According to r2SCAN+U, VHgF6 [P-1] has a volume of the conventional unit cell (Z = 1) of 111.9 Å³.
At the r2SCAN meta-GGA level, ZnFe3 [R-3m] shows a unit cell volume (hexagonal axes) of 144.9 Å³, a number of formula units Z of 3 and a volume per atom of 12.08 Å³.
According to PET-OMAD-S (machine-learned potential), IrMo2RuSi8 [Cmmm] has a unit cell volume of 359.2 Å³ and a number of atoms in the cell of 24.
At the PBE+U level, Fe2OCl2 [Fddd] shows a cell volume V (Z = 8) of 710.8 Å³.